Computed values

r2SCAN predicts that Ba3BiPd8 (#160) has a N(E_F) of 0.59 per eV per atom. r2SCAN gives DyAl2Si2 (P-3m1) an orbital-resolved DOS at E_F for Dy 5d (eV⁻¹ per Dy atom) of 0.68, an orbital-resolved DOS at E_F for Al 3p (eV⁻¹ per Al atom) of 0.13 and an orbital-resolved DOS at E_F for Si 3p (eV⁻¹ per Si atom) of 0.10. HSE06 predicts that the random-alloy phase of YxHo1−xN (x = 0.754) (#225) (remark: 4f levels left out) has a theoretical E_g of 1.05 eV. r2SCAN predicts that As3O9Sc (#9) (remark: signs depend on the cell's orientation) has an electronic part of the linear electro-optic coefficient r42 of 0.89 pm/V, an electronic part of the linear electro-optic coefficient r23 of 0.88 pm/V, an electronic part of the linear electro-optic coefficient r11 of 0.53 pm/V, an electronic part of the linear electro-optic coefficient r33 of -0.36 pm/V, an electronic part of the linear electro-optic coefficient r13 of -0.23 pm/V and an electronic part of the linear electro-optic coefficient r21 of -0.11 pm/V. r2SCAN predicts that BSZr2 (#166) has a 400–700 nm absorption cross section per volume of a sphere in water in the small-particle limit of 14 μm²/μm³ and a 700–1350 nm absorption cross section per volume of a sphere in water in the small-particle limit of 8.6 μm²/μm³. r²SCAN+U+rVV10 predicts that Br6Cs2CuHg (#139) has a heat of formation of -1.16 eV/atom. r2SCAN gives Na3O4Zn2 (#58) a principal component of the electric field gradient at the zinc site of 2.81 ×10²¹ V/m², a η_Q(Zn) of 0.55, an absolute value of eQV_zz/h at the zinc nucleus of 8.28 MHz and a highest-frequency Zn NQR line of 2.36 MHz. HSE06 gives Cs4In3PuBr12 (Im-3m) a theoretical E_g of 0.00 eV. HSE06 gives MgNi2 (#62) a theoretical E_g of 0.00 eV. r2SCAN gives a neutral O interstitial defect in AuPd (#12) (36-atom cell) a density of states within about 0.4 eV of the Fermi energy of 0.710 states/eV per atom. PBEsol+DMFT gives Mn2IrSi (F-43m) a largest long-lived d-shell local moment in the paramagnetic state of 2.954 Bohr magnetons and a maximum instantaneous local moment of a d shell of 3.229 Bohr magnetons. r2SCAN predicts that Cu2PtRh (#65) (on the lattice of PtAgCu2) has a total magnetic moment per atom of 0.30 Bohr magnetons per atom. PBE0 gives a S atom occupying an O lattice site adjacent to a C atom occupying a Si lattice site in quartz (O2Si) (#154) (remark: C_Si–S_O can rearrange into a lower defect; the host may rearrange around C_Si–S_O(+2)) a (2+/+) double donor level above the valence band of 1.67 eV. HSE06 gives Cs3Pb2PaO6 (P-3m1) a theoretical lowest direct bandgap of 3.72 eV, a theoretical fundamental gap including spin–orbit effects of 3.63 eV and a theoretical smallest same-k valence-to-conduction gap with SOC of 3.65 eV. PBEsol predicts that As4Ga2MgSn (#121) has a harmonic mean of the directional hole effective masses of 0.072 m_e, a Hill shear modulus of 29.14 GPa, a VRH Young's modulus of 75.08 GPa, a C11 of 83.20 GPa, a C12 of 46.11 GPa and a C13 of 45.83 GPa. r²SCAN+U predicts that FeO4V (#63) has an elastic stiffness C44 of 68.7 GPa, an elastic stiffness C55 of 56.5 GPa and an elastic stiffness C66 of 51.1 GPa.